At the r2SCAN meta-GGA level, HgZnS2 [Pmn21] (at 300 K) shows a lattice thermal conductivity along the a axis of 1.8 W/(m·K), a lattice thermal conductivity along the b axis of 0.93 W/(m·K) and a lattice thermal conductivity κl in the c direction of 1.3 W/(m·K). According to r2SCAN meta-GGA, BaCaCu2 [Amm2] has a CIE L* of 81, a CIELAB a* of 0.00, a CIELAB b* (+ yellow, − blue) of 15 and a C* of 15. At the HSE06+D3(BJ) level, Sr_Ca in Ca2Bi2Se5 [P-3m1] (site fraction 1/8) shows a ΔE_sub of 0.03 eV. At the r2SCAN+rVV10 level, BaAuSb3 [P21/m] (remark: metallic, and in good metals electrons carry most of the heat) shows a Pugh's ductility index (B/G) of 2.81, a longitudinal sound velocity vL of 3.10 km/s, a shear wave velocity of 1.52 km/s, an average elastic wave velocity vm of 1.71 km/s, a Debye temperature of 165 K and a minimum lattice contribution to the thermal conductivity of 0.36 W/(m·K). At the r2SCAN meta-GGA level, Ti2InN MAX phase shows a transport spin polarisation Pt (negative for minority spin) of 0.00 %, a lowest intraband plasma frequency over all polarization directions of 3.22 eV, a free-carrier plasma frequency along the direction where it is highest of 3.38 eV, a bulk resistivity times mean free path, ρ0λ of 17.2 10⁻¹⁶ Ω m², a best-axis ρλ product of 15.3 10⁻¹⁶ Ω m² and a ρ0λ along the worst transport axis of 18.3 10⁻¹⁶ Ω m². At the r2SCAN with spin–orbit coupling level, Ca2ZnBi2 [Cmc21] (remark: The undoped crystal's own electrons and holes change the coefficient by 10 μV/K or more up to 10¹⁹ per cm³ at 300 K, up to 10²⁰ at 600 K and up to 10²⁰ at 900 K, and the second set's often at heavier doping and lower temperature too. Those values, of which some even have their sign reversed, hang on the overlap, and on giving electrons and holes the same relaxation time. r2SCAN can close a real gap. HSE06 gives these bands no gap) shows a Seebeck coefficient S of the undoped material at 300 K of -16 uV/K, a Seebeck coefficient S of the undoped material at 600 K of -20 uV/K and a Seebeck coefficient S of the undoped material at 900 K of -21 uV/K. At the HSE06 hybrid DFT level, SrCaAg [I4mm] shows an electronic density of states near the Fermi level (within about 0.4 eV) of 0.716 states/eV per atom. According to r2SCAN meta-GGA, rhodplumsite (Rh3Pb2S2) (-1.6% equibiaxial strain in (0001)) has an electronic density of states near the Fermi level (within about 0.2 eV) of 0.468 states/eV per atom, an E(ε) − E(0) of 5.810 meV/atom and a direction-averaged in-plane stress σip (positive for tension) of -3.311 GPa.